r2SCAN meta-GGA run on NaMnTiS4 [P2/m, no. 10] finished: magnetic polarization J = 0.32 T, electron spin polarisation at ε_F = 98 %